We ran PBEsol on tetragonal Ca2 Ge1 P4 Ti1 (space group I4̄) and found that its unit cell volume is 358.7 Å³, its number of atoms in the cell is 16 and its volume per atom is 22.42 Å³.
We ran AM05 on bct indium metal and found that its unit cell volume (2 atoms) is 51.18 Å³.
We ran PBEsol on tetragonal Mn5 Mo2 (space group I4/mmm) (remark: doubtful) and found that its unit cell volume is 171.7 Å³ and its number of atoms in the cell is 14.
We ran r2SCAN on tetragonal Ga1 Mn1 Rh2 (space group P4/mmm) and found that its unit cell volume (Z = 1) is 54.84 Å³ and its volume per atom is 13.71 Å³.
We ran HSE06 on cubic Ba2 Nb1 O6 Sn1 (space group Fm3̄m) and found that its unit cell volume is 593.1 Å³ and its number of atoms in the cell is 40.
When trigonal Al6 As8 Ga1 Sc1 (space group P3m1) is calculated with r2SCAN, the unit cell volume is 376.4 Å³, the number of atoms in the cell is 16 and the volume per atom is 23.52 Å³.
When rhombohedral Cr1 N2 Sc1 (space group R3̄m) is calculated with r2SCAN, the unit cell volume (hexagonal axes, 12 atoms) is 119.6 Å³.
We ran r2SCAN on hexagonal Pd1 Si1 Y1 (space group P6̄m2) and found that its unit cell volume is 58.05 Å³ and its number of formula units Z is 1.
We ran PET-OMat-S (machine-learned potential) on monoclinic B4 Co1 Ni2 Pd1 (space group Pm) and found that its unit cell volume is 69.03 Å³, its number of atoms in the cell is 8 and its volume per atom is 8.629 Å³.
We ran PBEsol on monoclinic Ni3 Ti2 (space group C2/m) and found that its unit cell volume is 123.3 Å³ and its number of formula units Z is 2.
We ran PBE on ThRu (space group Cmcm) and found that its unit cell volume is 180.1 Å³ and its number of atoms in the cell is 8.
When monoclinic Ge1 Hf2 N4 (space group P2₁/m) is calculated with SevenNet-l3i5 (machine-learned potential), the unit cell volume is 208.9 Å³, the number of formula units Z is 2 and the volume per atom is 14.92 Å³.